Simulation summary

When Na3Te (Pm-3m) is calculated with PBE, the net moment is 0.00 μB per formula unit.

When K₂B₂TeO₆ (R3̄m, #166) is calculated with r2SCAN, the net moment is 0.00 μB per formula unit.

When CoNa₆Br₆Cl₂ (R3̄m, #166) is calculated with r²SCAN+U+rVV10, the net moment is 0.00 μB per formula unit.

We ran r2SCAN on MnSc4S7 (Cm) and found that its net moment is 0.00 μB per formula unit.

We ran r2SCAN on Mg2Ta2Mo3Si2N10 (R3m) and found that its net moment is 0.00 μB per formula unit.

We ran r2SCAN on ilmenite-type TiZnO₃ and found that its net moment is 0.00 μB per formula unit.

When VNaCl₃ (P6₃/mmc, #194) is calculated with PBEsol+SOC (remark: not the ground state), the net moment is 2.98 μB per formula unit.

When NiHgP₂O₇ (C2/c, #15) is calculated with PBE+U (remark: another spin order may be lower), the net moment is 2.00 μB per formula unit.

When RbNaB₂H₈ (R3̄m, #166) is calculated with r²SCAN+rVV10, the net moment is 0.00 μB per formula unit.

When MnCu2Sn (I4/mmm) is calculated with LDA (remark: not the ground state), the net moment is 0.00 μB per formula unit.

When Ni₆Ca₂As₅ (I4/mmm, #139) is calculated with r2SCAN, the net moment is 0.00 μB per formula unit.

We ran HSE06 on Mo₃Sr₂O₈ (R3m, #160) and found that its net moment is 0.00 μB per formula unit.